formula  symmetry  theory  result
Cu$_{3}$WO$_{6}$  Pa$\bar{3}$  HSE06  volume of the conventional unit cell 947.2 Å³; number of formula units Z 8
Pd$_{3}$Ga  Pm$\bar{3}$m  PET-MAD-S 1.6 (machine-learned potential)  unit cell volume (Z = 1) 58.58 Å³
ZrPd2Au  I4/mmm  PBE  volume of the unit cell (8 atoms) 136.5 Å³; volume per atom 17.06 Å³
wolframite InNbO$_{4}$  -  HSE06+D3  unit cell volume 141.4 Å³; number of formula units Z 2
ordered Cd$_{0.5}$Zn$_{0.5}$Te  Pmn2$_{1}$  PET-OMAD-S (machine-learned potential)  unit-cell volume (8 atoms) 248.0 Å³
Ti3NbC4  P-43m  GFN1-xTB (tight binding)  volume of the conventional unit cell (Z = 1) 95.93 Å³
BaHgO$_{2}$  P$\bar{6}$m2  r2SCAN  unit cell volume (20 atoms) 467.8 Å³
KTiON  P4/nmm  r2SCAN  cell volume (Z = 2) 118.5 Å³
rock-salt VN  -  PBE  conventional cell volume 69.75 Å³; number of formula units Z 4
La$_{2}$ZnCu$_{3}$  Pmm2  r2SCAN  volume of the unit cell (Z = 1) 127.2 Å³
Tm$_{2}$PdSi$_{3}$  P6/mmm  r2SCAN  unit cell volume (12 atoms) 224.5 Å³
Ca$_{2}$H$_{2}$ClBr  P4mm  r²SCAN+D3(BJ)  unit cell volume 106.0 Å³; number of atoms in the cell 6
CsCuCrF$_{6}$  Imma  r²SCAN+rVV10  cell volume 538.9 Å³; number of formula units Z 4
IrRh$_{3}$  I4/mmm  optPBE-vdW  conventional cell volume 114.4 Å³; number of atoms in the cell 8; volume per atom 14.30 Å³
Os$_{4}$Sb$_{4}$TeS$_{3}$  P1  PBEsol  unit cell volume (12 atoms) 232.2 Å³
Fe$_{3}$Co$_{2}$Ge$_{3}$  P6$_{3}$/mcm  r2SCAN  cell volume V (Z = 2) 196.8 Å³; volume per atom 12.30 Å³